With DFT-r2SCAN, we obtain for BaO6Sc4 (#63) a convex hull distance ΔE_hull of 139 meV per atom, an E_coh per atom of 6.57 eV per atom, a DOS at EF of 0.40 per eV per atom, an unrenormalized Sommerfeld coefficient γ0 of 10.4 mJ/(mol K²) and a density ρ of 4.95 g/cm^3.
Calculations on CoCu3La2 (#25) with DFT-r2SCAN yield a convex hull distance ΔE_hull of 76 meV per atom, an E_coh per atom of 4.13 eV per atom, a DOS at EF of 0.64 per eV per atom, an unrenormalized Sommerfeld coefficient γ0 of 9.00 mJ/(mol K²) and a density ρ of 7.13 g/cm^3.
Calculations on AsBiLa4S2 (#10) with r²SCAN+rVV10 yield a convex hull distance ΔE_hull of 57 meV per atom, an E_coh per atom of 5.56 eV per atom, a DOS at EF of 0.41 per eV per atom, an unrenormalized Sommerfeld coefficient γ0 of 7.76 mJ/(mol K²), a density ρ of 6.48 g/cm^3 and a ΔEf with SOC of -1.975 eV per atom.
Calculations on Au8CrIn2 (#71) with DFT-r2SCAN yield a convex hull distance ΔE_hull of 43 meV per atom, an E_coh per atom of 3.34 eV per atom, a DOS at EF of 0.33 per eV per atom, an unrenormalized Sommerfeld coefficient γ0 of 8.5 mJ/(mol K²), a density ρ of 15.1 g/cm^3 and a ΔEf with SOC of -0.097 eV per atom.
Calculations on La2Cu2O5 (C2/m) with PBEsol+DMFT (remark: doubtful: the run may have ended in a false, metastable or unconverged electronic or spin state) yield a Sommerfeld coefficient γ of 18.684 mJ/(mol K²).
With DFT-r2SCAN, we obtain for Ca2Pt2Sn (#15) a convex hull distance ΔE_hull of 0.0 meV per atom, an E_coh per atom of 4.78 eV per atom, a DOS at EF of 0.50 per eV per atom, an unrenormalized Sommerfeld coefficient γ0 of 5.95 mJ/(mol K²), a density ρ of 8.66 g/cm^3 and a ΔEf with SOC of -0.997 eV per atom.
Calculations on AuGa2IrSr (#129) with DFT-r2SCAN yield a convex hull distance ΔE_hull of 41 meV per atom, an E_coh per atom of 4.23 eV per atom, a DOS at EF of 0.47 per eV per atom, an unrenormalized Sommerfeld coefficient γ0 of 5.55 mJ/(mol K²), a density ρ of 10.11 g/cm^3 and a ΔEf with SOC of -0.617 eV per atom.
Calculations on AgAl3Gd2 (#166) with DFT-r2SCAN yield a convex hull distance ΔE_hull of 0.0 meV per atom, an E_coh per atom of 4.11 eV per atom, a DOS at EF of 0.49 per eV per atom, an unrenormalized Sommerfeld coefficient γ0 of 7.02 mJ/(mol K²) and a density ρ of 6.78 g/cm^3.
With DFT-r2SCAN, we obtain for Ag10LaSr (#47) a convex hull distance ΔE_hull of 20 meV per atom, an E_coh per atom of 3.04 eV per atom, a DOS at EF of 0.49 per eV per atom, an unrenormalized Sommerfeld coefficient γ0 of 13.8 mJ/(mol K²) and a density ρ of 8.43 g/cm^3.
Calculations on AlGaSrZn2 (#107) with DFT-r2SCAN yield a convex hull distance ΔE_hull of 42 meV per atom, an E_coh per atom of 2.57 eV per atom, a DOS at EF of 0.33 per eV per atom, an unrenormalized Sommerfeld coefficient γ0 of 3.85 mJ/(mol K²) and a density ρ of 5.10 g/cm^3.
With DFT-r2SCAN, we obtain for Mn3WZr2 (#166) a convex hull distance ΔE_hull of 84 meV per atom, an E_coh per atom of 4.92 eV per atom, a DOS at EF of 0.61 per eV per atom, an unrenormalized Sommerfeld coefficient γ0 of 8.58 mJ/(mol K²), a density ρ of 9.16 g/cm^3 and a ΔEf with SOC of -0.076 eV per atom.
Calculations on BaCu2Si2 (#63) with DFT-r2SCAN yield a convex hull distance ΔE_hull of 63 meV per atom, an E_coh per atom of 4.12 eV per atom, a DOS at EF of 0.40 per eV per atom, an unrenormalized Sommerfeld coefficient γ0 of 4.70 mJ/(mol K²) and a density ρ of 5.13 g/cm^3.
Calculations on HfS2Te2V (#164) with PBEsol+DMFT yield a Sommerfeld coefficient γ of 75.24 mJ/(mol K²).
Calculations on Al2Ni3Zn (#123) with DFT-r2SCAN yield a convex hull distance ΔE_hull of 0.0 meV per atom, an E_coh per atom of 4.31 eV per atom, a DOS at EF of 0.45 per eV per atom, an unrenormalized Sommerfeld coefficient γ0 of 6.36 mJ/(mol K²) and a density ρ of 7.00 g/cm^3.
As measured, FeSi (cubic, P213) has a Sommerfeld coefficient of 5.1 mJ/(mol K²) (linear term below 0.1 K, from defect-induced carriers). With PBEsol+DMFT, we obtain for CsCl-type FeSi a Sommerfeld coefficient γ of 1.972 mJ/(mol K²).
With PBEsol+DMFT, we obtain for Co4Ga3Mg (#166) a Sommerfeld coefficient γ of 8.816 mJ/(mol K²).
With PBEsol+DMFT, we obtain for AlFeGa (#107) a Sommerfeld coefficient γ of 1.248 mJ/(mol K²).
With DFT-r2SCAN, we obtain for HfTi2 (#63) a convex hull distance ΔE_hull of 55 meV per atom, an E_coh per atom of 5.21 eV per atom, a DOS at EF of 0.88 per eV per atom, an unrenormalized Sommerfeld coefficient γ0 of 6.21 mJ/(mol K²), a density ρ of 7.99 g/cm^3 and a ΔEf with SOC of 0.035 eV per atom.
Calculations on HfRhScZn(110) (#99) (4.6 Å film) with PBEsol+DMFT yield a Sommerfeld coefficient γ of 5.952 mJ/(mol K²).
With DFT-r2SCAN, we obtain for GePt3Sn4Sr2 (#115) a convex hull distance ΔE_hull of 43 meV per atom, an E_coh per atom of 4.48 eV per atom, a DOS at EF of 0.37 per eV per atom, an unrenormalized Sommerfeld coefficient γ0 of 8.8 mJ/(mol K²), a density ρ of 9.16 g/cm^3 and a ΔEf with SOC of -0.702 eV per atom.
Calculations on K4NaMn3Br12 (Im-3m) with r²SCAN+U+rVV10 yield a convex hull distance ΔE_hull of 64 meV per atom, a DOS at EF of 0.24 per eV per atom, an unrenormalized Sommerfeld coefficient γ0 of 11.4 mJ/(mol K²) and a density ρ of 3.60 g/cm^3.
With DFT-r2SCAN, we obtain for AuO3Y (#11) a S_vib(50 K) of 8.0 J/(mol K), a S_vib(100 K) of 27.5 J/(mol K), a S_vib(200 K) of 69.0 J/(mol K), a S_vib(298 K) of 104.0 J/(mol K), a S_vib(600 K) of 180.0 J/(mol K) and a S_vib(1000 K) of 241.0 J/(mol K).
Calculations on S2SnTe2V (#156) with PBEsol+DMFT yield a Sommerfeld coefficient γ of 21.024 mJ/(mol K²).
Calculations on OsO3F2 (P21/c) with r²SCAN+rVV10 yield a S_vib(50 K) of 16.2 J/(mol K), a S_vib(100 K) of 42.6 J/(mol K), a S_vib(200 K) of 91.8 J/(mol K), a S_vib(298 K) of 131.4 J/(mol K), a S_vib(600 K) of 217.8 J/(mol K) and a S_vib(1000 K) of 289.2 J/(mol K).